Computed values

When La1 O6 Pd1 Sb1 (P-31c) is calculated with DFT (r2SCAN), the quadrupole coupling size (Sb) is 63.3 MHz, the highest NQR line (Sb) is 19.0 MHz, the field gradient Vzz (O) is -11.0 ×10²¹ V/m², the field gradient's asymmetry (O) is 0.73, the quadrupole coupling size (O) is 6.79 MHz and the highest NQR line (O) is 1.88 MHz. We ran DFT (r2SCAN) on Cu13 Si2 (P-1) and found that its states at the Fermi level is 0.27 per eV per atom. When Co3 Ga5 Rh8 (Pm-3m) is calculated with DFT (r2SCAN), the net magnetic moment is 0.5 μB per atom. When C22H12Cl2 (P21/c) is calculated with r²SCAN+rVV10, the formation energy is 0.0 eV per atom. When BaPt2Zn5 (Immm) is calculated with DFT (r2SCAN), the permittivity at 633 nm (ε1) is -12 and the permittivity at 633 nm (ε2) is 16. When interstitial hydrogen (H_{i}) in Mo2 O8 Rb1 Sm1 (Pbcn) is calculated with hybrid DFT (HSE06) (remark: 4f levels left out), the transition level above valence band (+1/0) is 3.71 eV, the transition level below conduction band (+1/0) is 1.40 eV, the transition level above valence band (0/-1) is 4.92 eV and the transition level below conduction band (0/-1) is 0.19 eV. We ran hybrid DFT (HSE06) on Br5 K1 Mn1 Sr1 (C2/c) and found that its calculated least direct gap is 4.96 eV. We ran r²SCAN+rVV10 on the (10-1) surface of Zn2Sn2As3P (C2) and found that its surface energy is 0.9 J/m². We ran r²SCAN+rVV10 on Cs3 Cu3 S8 Ta2 (C2) and found that its nearest neighbours (Ta–S) is 2.26 Å, its nearest neighbours (Cu–S) is 2.31 Å and its nearest neighbours (Cs–S) is 3.42 Å. We ran DFT (r2SCAN) on Ag1 Au5 Pd4 (P4/mmm) and found that its mean Bader basin volume (Pd) is 15.1 Å³, its mean Bader basin volume (Ag) is 15.4 Å³ and its mean Bader basin volume (Au) is 17.9 Å³. When Cu3 Sc1 Y1 (Cmcm) is calculated with DFT (r2SCAN), the elastic constant (C44) is 22.0 GPa, the elastic constant (C55) is 28.9 GPa and the elastic constant (C66) is 14.7 GPa. We ran DFT (r2SCAN) on Au4 Ge3 Pd1 Sr2 (P-4m2) and found that its wavelength (dip in reflectance) is 720 nm and its reflectance (dip in reflectance) is 49 %.